First-principles data

When CsKNaBi in P-3m1 is calculated with HSE06, the computed band gap is 0.5 eV.

When promethium substituting for barium (Pm_Ba) in Ba₄TiN₄ in P1̄, triclinic (site 2i at 0.21 0.01 0.06) is calculated with r2SCAN with HSE06 band edges (remark: further charges may be stable; 4f levels left out), the transition level below conduction band (+1/0) is 0.02 eV.

When La₄AsTe₃ in R3̄m, rhombohedral is calculated with r2SCAN+rVV10, the volume is 33 Å³/atom.

We ran HSE06 on LiZrPdIn in F4̄3m, cubic and found that its net moment is 0.0 μB/atom.

We ran r2SCAN+rVV10 on the (001) surface of CsAgSn3 in I4mm and found that its surface energy is 0.5 J/m2.

When ScNi4Ga2Al in R-3m is calculated with r2SCAN, the electrons per atom (filled shells, Sc 3d) is 2.0, the band centre from the Fermi level (filled shells, Sc 3d) is -2.79 eV, the electrons per atom (filled shells, Ni 3d) is 8.9, the band centre from the Fermi level (filled shells, Ni 3d) is -2.20 eV, the electrons per atom (filled shells, Ga 4s) is 1.2 and the band centre from the Fermi level (filled shells, Ga 4s) is -7.58 eV.

When ScZrCdZn in P4mm is calculated with HSE06, the computed band gap is 0.0 eV.

When SrSnC in P4/nmm, tetragonal is calculated with TM, the volume is 23 Å³/atom.